DFT results

When AlBP2 (space group No. 115) is calculated with GGA-PBE (remark: doubtful: the cell and its end members may not have kept one structure), the excess enthalpy over a mechanical mixture of F-43m BP and F-43m AlP is 265.1 meV per atom.